## amorphous Si71Y29 oxynitride with 39% N
r2SCAN+rVV10 results
remark: a learned potential made the glass
vibrational entropy at 300 K: 1.76 k_B per atom
zero-point energy: 95.1 meV/atom

## amorphous germanium-antimony-selenium (29 at.% Ge, 38 at.% Sb and 33 at.% Se)
r2SCAN+rVV10 results
remark: a learned potential made the glass
vibrational entropy at 300 K: 5.14 k_B per atom
zero-point energy: 23.9 meV/atom